Simulation summary

N<sub>3</sub>Ti<sub>4</sub> (space group I4/mmm, #139)
functional: r²SCAN
r2SCAN logarithmically averaged phonon energy ħω_log: 29.1 meV
London magnetic penetration depth of the defect-free crystal from r2SCAN: 64 nm
intrinsic coherence length ξ<sub>0</sub> from r²SCAN: 73 nm
r2SCAN superconducting gap anisotropy on the Fermi surface: 58 %
r2SCAN product λ⟨ω²⟩ of EPC constant and mean square phonon frequency: 868 meV²